ordered Cd$_{0.5}$Mg$_{0.5}$S$_{0.5}$Se$_{0.5}$ [P3m1] was studied in PBE, where its unit cell volume (8 atoms) equals 211.1 Å³ and its volume per atom equals 26.39 Å³. Ga$_2$Ni$_2$LaMg [P-3m1] was studied in PET-OMat-S (machine-learned potential), where its cell volume (6 atoms) equals 109.7 Å³ and its volume per atom equals 18.29 Å³. Sc2HfSi [P42/n] was studied in r²SCAN, where its unit cell volume (32 atoms) equals 662.4 Å³. Mn$_3$Mg$_8$O$_{11}$ [R-3m] was studied in r2SCAN+U, where its unit cell volume (hexagonal axes) equals 644.2 Å³, its number of atoms in the cell equals 66 and its volume per atom equals 9.760 Å³. CdCaF$_4$ [I4$_1$/amd] was studied in PBEsol+D3(BJ), where its cell volume V equals 310.9 Å³, its number of formula units Z equals 4 and its volume per atom equals 12.95 Å³. Within r2SCAN+D3(BJ), C$_6$N$_6$Te$_3$ [P2$_1$/m] is found to have a volume of the conventional unit cell (30 atoms) of 489.1 Å³. mitrofanovite Pt$_3$Te$_4$ [R-3m] was studied in r2SCAN+rVV10, where its unit-cell volume (hexagonal axes) equals 498.8 Å³ and its number of atoms in the cell equals 21. Within HSE06, AlInTe$_3$ [Cc] is found to have a cell volume of 699.2 Å³, a number of formula units Z of 4 and a volume per atom of 34.96 Å³. Sc2Ti6AsP3 [Amm2] was studied in PBEsol, where its unit cell volume (24 atoms) equals 370.8 Å³. Within r2SCAN-L, full-Heusler TiRu$_2$Si is found to have a unit cell volume (16 atoms) of 214.1 Å³. α-quartz SiO$_2$ [P3$_1$21] was studied in PBE, where its unit-cell volume equals 114.8 Å³ and its number of atoms in the cell equals 9. AlY$_2$Li$_3$N$_4$ [P-3m1] was studied in r²SCAN, where its volume of the unit cell (Z = 2) equals 225.8 Å³ and its volume per atom equals 11.29 Å³. TaAs$_2$ [C2/m] was studied in PET-OMAD-S (machine-learned potential), where its conventional cell volume (Z = 4) equals 212.5 Å³ and its volume per atom equals 17.71 Å³. AgHfGe$_2$ [P4/nmm] was studied in r²SCAN, where its unit cell volume (8 atoms) equals 141.9 Å³. Within r²SCAN, CaBa$_4$Ge [P4/nmm] is found to have a unit cell volume of 591.8 Å³ and a number of atoms in the cell of 12. Y2PtAu [Fm-3m] was studied in r²SCAN, where its volume of the unit cell (16 atoms) equals 352.6 Å³ and its volume per atom equals 22.04 Å³.